RbKNa2S2 (space group P4mm, no. 99) by r²SCAN+rVV10 shifted to the HSE06 gap => zero-frequency electronic refractive index 1.85, high-frequency dielectric constant 3.41, refractive index at a wavelength of 589 nm 1.91, long-wavelength birefringence 0.026, double refraction for 589 nm light 0.030, Abbe number (νd) 17